Calculated properties

Formula & Space group & Functional & Result \\
\hline
CsCl-type YCd & - & BLYP & unit cell volume (2 atoms) 54.98 Å³; volume per atom 27.49 Å³ \\
Cu2ZrTeS2 & C2/m & DFT-r2SCAN & cell volume (Z = 4) 507.0 Å³ \\
CdZnTe2 & I-42d & DFT-r2SCAN & volume of the unit cell 507.2 Å³; number of formula units Z 4; volume per atom 31.70 Å³ \\
Nb4Ni3 & P6/mmm & DFT-PBEsol & unit cell volume 100.3 Å³; number of formula units Z 1 \\